[r2SCAN+rVV10] cubic scandium fluoride: unit cell volume = 65.08 Å³, number of formula units Z = 1, volume per atom = 16.27 Å³
[GGA-PBEsol] PbSrSn2O6 (P4/mmm, no. 123): volume of the conventional unit cell = 134.8 Å³, number of formula units Z = 1, volume per atom = 13.48 Å³
[r2SCAN+rVV10] BiMnSe2I (C2/m): unit-cell volume (20 atoms) = 547.4 Å³
[r²SCAN] RhAg3Zn4 (P4/mmm, no. 123): cell volume (Z = 1) = 119.5 Å³, volume per atom = 14.94 Å³
[PET-OMAD-S (machine-learned potential)] Si4SnGe3 (P1): unit-cell volume = 179.9 Å³, number of formula units Z = 1
[r2SCAN+SOC] In2B2P3Sb (R3m, no. 160): volume of the conventional unit cell (hexagonal axes, 24 atoms) = 483.8 Å³
[r2SCAN+rVV10] Sr7MgBi4I4 (Pc, no. 7): unit cell volume (Z = 2) = 1258 Å³
[vdW-DF3-opt1] TiS (P63/mmc): cell volume (4 atoms) = 57.94 Å³